Calculated properties

1. schafarzikite-type MgSb2O4: DFT-r2SCAN Fröhlich coupling constant αh 3.1, Fröhlich coupling constant αe 2.5